[N12] orthorhombic TaNb2Cr4Mo in #47: unit cell volume = 113.7 Å³, number of formula units Z = 1